{"compound": "rhombohedral Bi2CuFeO6", "space_group": "R3", "method": "G0W0@HSE06", "G0W0/HSE06 lowest spin-allowed direct bandgap [eV]": 1.97, "CBM exchange splitting (G0W0, HSE06 starting point) [eV]": 1.53, "Eg (G0W0/HSE06) [eV]": 1.69, "energy separation between spin-up and spin-down valence band maxima from one-shot GW on HSE06 [eV]": 0.31}